Simulation summary

| Crystal | Space group | Case | Functional | Remark | Result | lab value |
|---|---|---|---|---|---|---|
| Ti5Si2Bi2 | Cmce | - | r2SCAN | - | ε_2^inter(3 eV) 14; ε_2^inter(5 eV) 11 | - |
| AgHgPO4 | Fdd2 | - | r2SCAN | - | E_form -1.41 eV/atom | - |
| Hf2MoRu | P4/mmm | - | r2SCAN | - | plasma energy ħω_p 6.37 eV; Fermi velocity v_F (rms) 6.15 ×10⁵ m/s; λ × ρ_0 7.74 ×10⁻¹⁶ Ω m²; minimum plasma frequency 6.03 eV; highest plasma frequency ω_p in any direction 6.54 eV; ρλ along the most favorable axis 7.15 ×10⁻¹⁶ Ω m² | - |
| RhPt12Cu3 | P4/mmm | - | r2SCAN | - | avg. Bader charge (Rh) 0.33 e; avg. Bader charge (Pt) -0.15 e; avg. Bader charge (Cu) 0.50 e | - |
| amorphous Al3O3N | - | Cl on N's site | HSE06 | this method failed its lab check in oxides; a learned potential made the glass; the carrier often lies away from the defect | std. dev. of the +2/+1 charge transition level (above VBM, over sites) 0.27 eV; std. dev. of the +1/0 charge transition level (above VBM, over sites) 0.51 eV; std. dev. of the +2/0 charge transition level (above VBM, over sites) 0.30 eV | - |
| Zn2Ga3 | C2/m | - | r2SCAN | - | V_zz at the Zn nucleus 2.60 ×10²¹ V/m²; η_Q(Zn) 0.93; size of the Zn NMR quadrupolar coupling C_Q 7.66 MHz; maximum zinc nuclear quadrupole resonance (NQR) frequency 2.05 MHz | - |
| tetragonal SnO2(101) covered by tetragonal MgF2(110), coincidence cell 4 | - | - | r²SCAN+rVV10 with HSE06 band edges | - | valence band offset ΔE_v (positive if lower in SnO2) -2.63 eV; conduction band offset ΔE_c (positive if lower in SnO2) 4.15 eV | - |
| C4H9NaO7 | P-1 | - | HSE06 | - | calculated minimum vertical gap between the valence and conduction bands 4.50 eV; calculated E_g (with SOC) 4.50 eV | - |
| Sr6Y2Al4O15 | C2 | - | r2SCAN | - | dimensionless Fröhlich coupling strength for electrons 2.77; electron polaron stabilization energy 148 meV; e⁻ polaron eff. mass 0.78 mₑ; hole Fröhlich parameter α_h 7.63; effective LO phonon energy ħω_LO 52 meV | - |
| ZrWSi | Ima2 | - | PBEsol | - | density of states N(E) averaged over approximately E_F ± 0.2 eV 0.553 states/eV per atom; G_VRH 106.0 GPa; Hill-averaged Young's modulus 270.1 GPa; polarization-averaged intraband plasma energy 2.576 eV; orientation-averaged ρλ product 26.50 10⁻¹⁶ Ω m²; Poisson's ratio (Hill) 0.274 | - |
| Rb2NaCrH6 | Fm-3m | - | r2SCAN | - | energy above the convex hull 0.0 meV/atom; crystal binding energy relative to isolated atoms 2.30 eV/atom; density 2.87 g cm⁻³ | - |
| Nb2Co8NiGa | P3m1 | - | r2SCAN | doubtful: it includes the strain energy of another functional's geometry | E_form 0.01 eV/atom | - |
| KPt3P | P4mm | - | PBEsol | - | mean atomic volume 17.7 Å^3/atom | - |
| Ag2In2SeS3 | C2 | Ag 3d core level, reference: silver, in space group 225 | r2SCAN | - | E_B referred to the valence-band maximum (VBM) 367.32 eV; core-level shift (CLS) -0.98 eV; core-level binding energy shift due to initial-state effects -1.89 eV; final-state contribution to the core-level shift 0.91 eV | - |
| MgCuAg2 | I-4m2 | - | r2SCAN | - | bandwidth of hyperbolic dispersion 0.00 eV; ⟨ε_2^inter⟩ (800–2500 nm) 13 | - |
| BaYTl2 | P4/mmm | (110) surface | r2SCAN | - | specific surface energy 0.59 J/m^2 | - |
| Y6NiIn2 | P-62m | - | r2SCAN | - | unit-cell edge length a 8.735 Å; cell parameter along the c axis 3.770 Å | - |
| Mn2CoAu | P4/mmm | - | r2SCAN | - | product of resistivity and electron mean free path along the least favourable axis 56.0 ×10⁻¹⁶ Ω m² | - |
| KCu(SO4)2 | P-1 | - | r²SCAN shifted to the HSE06 gap | - | n (λ = 589 nm, E at 47° to c) 1.69; RI at 589 nm (vibration direction 41° from a) 2.99; refractive index for 589 nm light polarised at an angle of 33° to the b-axis 3.68 | - |
| TiFeRuGe | F-43m | - | r2SCAN | - | piezoelectric stress coefficient e_33 maximized over crystal orientation 0.11 C m⁻²; maximum longitudinal piezoelectric coefficient d_33* 0.4 pC/N; maximum shear piezoelectric coefficient d 0.8 pC/N; hydrostatic charge coefficient d_h (absolute value) 0.0 pC/N; largest longitudinal open-circuit electric field per unit uniaxial stress 0.9 mV m/N; highest thickness coupling coefficient k_t² 0.0 % | - |
| Sc5Mg2Pt2Ag | P4/mbm | - | r2SCAN | - | product of resistivity and electron mean free path along the least favourable axis 34.9 ×10⁻¹⁶ Ω m² | - |
| Ag3Sn | Imm2 | - | PBEsol + SOC | - | electrical resistivity at 300 K 7.8 μΩ cm | Ag3Sn (Cu3Ti type (oP8), Pmmn): resistivity 12.5 μΩ cm |
| Rh2Ir3Pt2 | Cmmm | - | r2SCAN | - | mean atomic volume 14.7 Å^3/atom | - |
| Al6B | R-3m | - | r2SCAN | - | density 2.81 g cm⁻³; E_hull (compound itself excluded from the hull) 32 meV/atom; crystal binding energy relative to isolated atoms 3.95 eV/atom; total density of states (TDOS) at E_F 0.30 per eV per atom | - |
| YNiCuGa2 | I-4m2 | - | r2SCAN | - | G 34.2 GPa; Young's modulus E 92.9 GPa; Poisson's coefficient ν 0.36; density 7.04 g cm⁻³; bulk modulus B 109 GPa; universal anisotropy index A^U 0.16 | - |
| Mg3Si6P8 | P4_332 | missing silicon atom | r²SCAN with HSE06 band edges | further charges may be stable | number of singly occupied orbitals in the +2 charge state 0.00; number of singly occupied orbitals in the +1 charge state 1; number of singly occupied orbitals in the 0 charge state 0.00; number of singly occupied orbitals in the -2 charge state 0.00 | - |
| YGaI | P-3m1 | - | r²SCAN+rVV10 | - | ε_2^inter(0.5 eV) 0.31; ε_2^inter(0.75 eV) 1.4; ε_2^inter(1 eV) 6.4; ε_2^inter(1.25 eV) 11; ε_2^inter(1.5 eV) 6.5; ε_2^inter(2 eV) 17 | - |
| t-selenium(11-20) slab | - | Se-terminated, with 2 Se beneath, from the bulk band edges | HSE06 | - | surface ionization potential (IP) 5.60 eV | Se (P3121): surface ionisation energy 6 eV (photoemission threshold) |
| NaAgP2O6 | C2/c | - | r2SCAN | - | m_e* 0.55 mₑ | - |
| In4GaAs5 | I-4 | - | PBEsol | - | elastic constant C44 37.95 GPa; Poisson's ratio (Hill) 0.287; Vickers hardness predicted by an empirical model 4.340 GPa; longitudinal wave velocity of the polycrystalline aggregate 4.161 km s⁻¹; polycrystalline transverse sound velocity 2.274 km s⁻¹; Debye temperature from elastic constants 251.7 K | - |
| sodium pyrosulfate | P-1 | T = 300 K | r2SCAN | - | third- to second-order force ratio F_3/F_2 in percent at classical thermal displacements 14 | - |
| Mo3Al2C | P4_132 | dilute solid solution of gold | r2SCAN | it replaces Al; with a chemical potential of -0.44 eV for the replaced atom | enthalpy of dissolution of the solute from its elemental form -0.63 eV | - |